SnSr₂N₂ [Cmce] by DFT (r2SCAN) => average on-site force constant of Sr 100 N/m, average on-site force constant of Sn 206 N/m, average on-site force constant of N 125 N/m
Ti₁₈Mn₃BaO₃₈ [P1̄] by r2SCAN+U => ΔE_hull 0.0 meV per atom, D_calc 4.46 g/cc
Ca2Ta2O7 [Fd-3m], electrons by r2SCAN + spin-orbit coupling => highest power factor normalised by the relaxation time at 300 K with a Seebeck coefficient of magnitude no less than 100 microvolts per K 12 ×10¹⁰ W/(m K² s)
MgCdGeCl6 [P42nm] by r2SCAN + spin-orbit coupling => valence-band spin splitting Δv 0.00 meV, SOC-induced conduction-band spin splitting 46 meV
Rh₈IrRuV₂ [C2/m], strained +2.4% in shear between [100] and [010] by DFT (PBEsol) => electronic DOS in a window of about ±0.4 eV centered on the Fermi energy 0.925 states/eV per atom, energy difference ΔE with respect to the unstrained lattice 5.462 meV per atom, tangential stress 5.492 GPa
ZrFe₂Sr₃O₉ [P3̄m1] by r2SCAN+U => iron site moment 3.48 μB
BaH2CdO2Cl2 [P3m1] by TPSS => V/N 18.4 A^3/atom
CaRh3Ga2 [P6/mmm] by DFT (r2SCAN) => Vzz at the Ga nucleus -9.27 ×10²¹ V/m², asymmetry parameter of the electric field gradient at Ga 0.00, magnitude of the Ga quadrupole coupling constant 38.3 MHz, highest-frequency Ga NQR line 19.2 MHz
AlZn₂CuS₄ [I4̄2m], missing aluminum atom (VAl) by r2SCAN with HSE06 band edges => reorganization energy for electron capture by the q = -1 defect 0.13 eV, emission bandwidth at 300 K for electron capture by a center of charge -1 0.19 eV
rock-salt magnesium telluride, T = 300 K by r2SCAN+rVV10 => lattice component of thermal conductivity (κl) 5.2 W/(m K), κ_lat without phonon-isotope scattering 5.3 W/(m K), lattice thermal conductivity at a crystallite size of 100 nm 2.8 W/(m K), thermal diffusivity α (lattice only) 3.4 mm²/s, volumetric heat capacity at constant volume 1.53 MJ/(m³ K), heat-capacity-weighted anharmonic linewidth (% of frequency) 7.0
ZrCaSi₂O₇ [C2], (001) face, outermost layer half a layer of O, subsurface Si by DFT (r2SCAN) => surface energy 1.83 J/m2
C₁₆H₁₆N₂ [P2₁/c] by r2SCAN+rVV10 => occupation n_2p per C atom 2.9, mean energy of the filled carbon 2p states measured from the valence band edge -4.61 eV, occupation n_1s per H atom 0.7, mean energy of the filled hydrogen 1s states measured from the valence band edge -5.31 eV, occupation n_2p per N atom 3.3, mean energy of the filled nitrogen 2p states measured from the valence band edge -3.74 eV
amorphous O₀.₆Sc₀.₄, hydrogen substituting for oxygen (HO), average over sites by hybrid DFT (HSE06) (remark: this method failed its lab check; a learned potential made the glass) => effective U for charge state 0 0.02 eV
wurtzite beryllium selenide, missing beryllium atom (VBe) by hybrid DFT (HSE06) => (2-/-) double acceptor level above the valence band 1.12 eV, (2-/-) double acceptor level below the conduction band 3.00 eV
nitinol [Pnma] by DFT (r2SCAN) => ⟨ε2^inter⟩ (800–2500 nm) 46
Co₃TeO₈ [P1] by r2SCAN+U shifted to the HSE06 gap => calculated excess of the optical onset over the energy gap 0.13 eV, direct optical absorption onset E_onset at 10 μm⁻¹ 1.37 eV, direct absorption coefficient at 589 nm 2.3 per μm, theoretical maximum power conversion efficiency of a 0.5 μm thick solar cell from direct absorption 29.3 %